First-principles data

At the the free ion's multiplets level, monoclinic Sm4AsS3 (space group C2/m, #12) shows an effective magnetic moment of the free f ion at 300 K of 1.6 μ_B.